At the r2SCAN+rVV10 with HSE06 band edges level, P-421m BaSe3(101) on P-3m1 MgI2(0001) shows a valence offset (film less substrate) of 1.71 eV and a conduction offset (film less substrate) of -0.569 eV.
According to r2SCAN+rVV10 with HSE06 band edges, the BeO(101̄0)/RbSmS₂(101̄4) interface (remark: 4f levels left out) has a valence offset (film less substrate) of -2.44 eV and a conduction offset (film less substrate) of 4.07 eV.
According to r2SCAN+rVV10 with HSE06 band edges, the Cu₂GeS₃(010)/BaZrO₃(110) interface has a valence offset (film less substrate) of 3.11 eV and a conduction offset (film less substrate) of -0.340 eV.
According to r2SCAN+rVV10 with HSE06 band edges, the HfO₂(010) [Pbca]/Cs₂TeCl₆(100) interface has a valence offset (film less substrate) of 0.05 eV and a conduction offset (film less substrate) of 2.87 eV.
At the r2SCAN+rVV10 with HSE06 band edges level, the ZnSe(100)/ZnAl₂Se₄(100) interface shows a valence offset (film less substrate) of 0.450 eV and a conduction offset (film less substrate) of -0.437 eV.
At the r2SCAN+rVV10 with HSE06 band edges level, the LaInO₃(001)/InP(110) interface shows a valence offset (film less substrate) of -1.63 eV and a conduction offset (film less substrate) of 1.33 eV.
According to r2SCAN+rVV10 with HSE06 band edges, the tetragonal ZrO₂(100)/KCl(110) interface has a valence offset (film less substrate) of 0.88 eV and a conduction offset (film less substrate) of -0.02 eV.
At the r2SCAN+rVV10 with HSE06 band edges level, the KNO₃(112̄0)/hexagonal MoS₂(0001) interface shows a valence offset (film less substrate) of -1.96 eV and a conduction offset (film less substrate) of 1.65 eV.
According to r2SCAN+rVV10 with HSE06 band edges, the LiF(100)/AgLaOS(102) interface has a valence offset (film less substrate) of -4.61 eV and a conduction offset (film less substrate) of 4.85 eV.
According to r2SCAN+rVV10 with HSE06 band edges, the CoCr₂O₄(100)/SnSe(010) [Cmcm] interface has a valence offset (film less substrate) of -2.14 eV and a conduction offset (film less substrate) of 1.22 eV.
In the lab, the interface of MgO with SrTiO3 shows a valence band offset of 0 eV (in size). According to r2SCAN+rVV10 with HSE06 band edges, the SrTiO₃(100)/MgO(100) interface has a valence offset (film less substrate) of -0.425 eV and a conduction offset (film less substrate) of -3.78 eV.
At the r2SCAN+rVV10 with HSE06 band edges level, Fm-3m ThO2(111) on I4/mmm Ba2ZnN2(101) shows a valence offset (film less substrate) of -4.34 eV and a conduction offset (film less substrate) of 0.506 eV.